rhombohedral MoPt2Al4 (R-3m) / PBEsol+DMFT / linear specific heat coefficient γ 13.454 mJ/(mol K²)
tetragonal Nb2Al3 (P4/m), with the lattice vectors of Zr2Al3 / PBEsol+DMFT / linear specific heat coefficient γ 9.090 mJ/(mol K²)
tetragonal Ta2Mo (I4/mmm), (110)-oriented surface, 4.5-Å-thick slab / PBEsol+DMFT / linear specific heat coefficient γ 8.889 mJ/(mol K²)
rhombohedral V2RhC (R-3m) / PBEsol+DMFT / linear specific heat coefficient γ 10.668 mJ/(mol K²)